Calculations on VGaAl$_{2}$ [I$\bar{4}$m2] with r2SCAN+rVV10 yield a unit cell volume of 113.5 Å³ and a number of atoms in the cell of 8.
Calculations on K2C3O7 [P1] with DFT (r2SCAN) yield a unit cell volume of 174.4 Å³, a number of atoms in the cell of 12 and a volume per atom of 14.53 Å³.
With DFT (r2SCAN), we obtain for Rb$_{2}$PtTe$_{2}$ [Immm] a unit cell volume of 354.3 Å³ and a number of formula units Z of 2.
With rigid-ion Morse (force field), we obtain for Ca$_{2}$ZnCoSi$_{4}$O$_{12}$ [C2] a unit cell volume (Z = 2) of 448.1 Å³.
With r2SCAN+rVV10, we obtain for Ag$_{2}$CdSnSeS$_{3}$ [Cm] a unit cell volume of 398.9 Å³ and a number of formula units Z of 2.
With DFT (r2SCAN), we obtain for GaAl$_{3}$BAs$_{5}$ [R3m] a unit cell volume (hexagonal axes, 30 atoms) of 632.5 Å³ and a volume per atom of 21.08 Å³.
With DFT (PBEsol), we obtain for stishovite (SiO$_{2}$) a unit cell volume of 47.73 Å³ and a number of formula units Z of 2.
With hybrid DFT (HSE06), we obtain for CsYS$_{2}$ [P6$_{3}$/mmc] a unit cell volume (Z = 2) of 231.9 Å³ and a volume per atom of 28.98 Å³.
Calculations on Mg3Cd2O5 [I4/mmm] with DFT (PBE) yield a unit cell volume of 233.6 Å³ and a number of formula units Z of 2.
With SOGGA, we obtain for Lu$_{2}$ScO$_{2}$ [I4/mmm] a unit cell volume of 211.1 Å³ and a number of atoms in the cell of 10.
Calculations on BaMgAuGa$_{2}$ [Imm2] with r2SCAN+SOC yield a unit cell volume of 235.2 Å³, a number of formula units Z of 2 and a volume per atom of 23.52 Å³.
Calculations on Ag$_{2}$GeSeS$_{2}$ [Cmc2$_{1}$] with HSE06+D3 yield a unit cell volume (24 atoms) of 543.4 Å³.
Calculations on CsNdCr2O8 [P2/c] with DFT (r2SCAN) yield a unit cell volume (24 atoms) of 403.2 Å³.
With DFT (r2SCAN), we obtain for CdSiAsP [I2$_{1}$2$_{1}$2$_{1}$] a unit cell volume of 360.7 Å³ and a number of formula units Z of 4.
With DFT (r2SCAN), we obtain for ZrTiOs2 [Fm-3m] a unit cell volume of 257.6 Å³ and a number of atoms in the cell of 16.
Calculations on BeCdHgTe$_{3}$ [P3m1] with DFT (PBEsol) yield a unit cell volume (6 atoms) of 181.2 Å³.